Calculated properties

* orthorhombic P4ON6 in Pnnm: DFT-r2SCAN strongest infrared line 1351 cm-1, strongest infrared line's intensity 3361 km/mol, total infrared intensity 17723 km/mol, highest polar longitudinal frequency 1498 cm-1
* monoclinic PZT 60/40 (Pb5Zr3Ti2O15) in Cm: DFT-r2SCAN strongest infrared line 263 cm-1, strongest infrared line's intensity 4749 km/mol, total infrared intensity 38204 km/mol, highest polar longitudinal frequency 804 cm-1
* monoclinic CHKN4O in P21/c: r2SCAN+rVV10 and r2SCAN strongest infrared line 2809 cm-1, strongest infrared line's intensity 3629 km/mol, total infrared intensity 5594 km/mol, highest polar longitudinal frequency 2928 cm-1
* orthorhombic Ba2SrO3 in Immm: DFT-r2SCAN strongest infrared line 139 cm-1, strongest infrared line's intensity 1001 km/mol, total infrared intensity 4287 km/mol, highest polar longitudinal frequency 433 cm-1